First-principles data

Compound, Symmetry, Method, Remark, Result
TaW2Mo2C5, "P3m1, No. 156", OFR2, -, unit cell volume 105.8 Å³; number of formula units Z 1
RbGeIO6, "P312, No. 149", HSE06, -, conventional cell volume (9 atoms) 141.6 Å³; volume per atom 15.73 Å³
CaPd2Au3, "P6/mmm, No. 191", r2SCAN, -, conventional cell volume (Z = 1) 117.3 Å³
Mg3La4Ge, "P4/mmm, No. 123", PBEsol, -, unit cell volume 229.3 Å³; number of formula units Z 1; volume per atom 28.66 Å³
Ag2CoGeSe4, "Pmn2_1, No. 31", SevenNet-0 (machine-learned potential), not the ground state, cell volume (16 atoms) 394.8 Å³; volume per atom 24.68 Å³
Sn4Ge3Si3, "R3m, No. 160", rev-vdW-DF2, -, conventional cell volume (hexagonal axes) 834.5 Å³; number of formula units Z 3
LaCuOSe, P4/nmm, optB88-vdW, -, unit cell volume (8 atoms) 146.2 Å³; volume per atom 18.27 Å³
Na2MgCl4, Cmmm, BEEF-vdW, -, unit cell volume 346.3 Å³; number of atoms in the cell 14
KPb2UCl8, P2/m, r2SCAN+U, -, volume of the unit cell (Z = 1) 399.8 Å³
ScVBi, "I4/mmm, No. 139", PBE, -, conventional cell volume (12 atoms) 251.9 Å³; volume per atom 20.99 Å³
Ca2AgPtIn4, "Amm2, No. 38", PET-OMat-S (machine-learned potential), -, unit cell volume 385.2 Å³; number of atoms in the cell 16; volume per atom 24.07 Å³
Pb3CdTe4, "Pmmm, No. 47", r2SCAN, -, cell volume V (Z = 1) 265.6 Å³
TmAgSe2, "P2_12_12_1, No. 19", r2SCAN, -, volume of the unit cell 386.1 Å³; number of atoms in the cell 16
Sr2MgBiP, "Cmc2_1, No. 36", r2SCAN+rVV10, -, volume of the unit cell (20 atoms) 603.8 Å³
KCoO2, "I-42d, No. 122", r2SCAN+U, -, cell volume V (Z = 4) 236.3 Å³
PbNb5Se8, "C2/m, No. 12", r2SCAN, -, unit-cell volume (Z = 2) 591.9 Å³
YScCu2Te4, "P2/m, No. 10", MACE-MPA-0+D3(BJ) (machine-learned potential), -, volume of the unit cell 206.7 Å³; number of formula units Z 1
SrMgSe2, "R3m, No. 160", MS2, -, "unit cell volume (hexagonal axes, Z = 3) 302.4 Å³"
BeMg2O3, "Imm2, No. 44", r2SCAN, -, cell volume 120.3 Å³; number of formula units Z 2; volume per atom 10.02 Å³
Tl2PaI2Cl4, C2/m, r2SCAN+rVV10, -, cell volume V 651.4 Å³; number of atoms in the cell 18
Hf2ThO3I6, "Cm, No. 8", MACE-MPA-0+D3(BJ) (machine-learned potential), -, unit cell volume 603.4 Å³; number of atoms in the cell 24
Ag2SnH6, "Fm-3m, No. 225", PBEsol, -, unit cell volume 362.4 Å³; number of formula units Z 4; volume per atom 10.07 Å³
ZnSnF6, R-3, PBEsol, -, "volume of the conventional unit cell (hexagonal axes, Z = 3) 270.8 Å³"
Ca5MgS6, "C2/m, No. 12", PBEsol, -, conventional cell volume (24 atoms) 517.0 Å³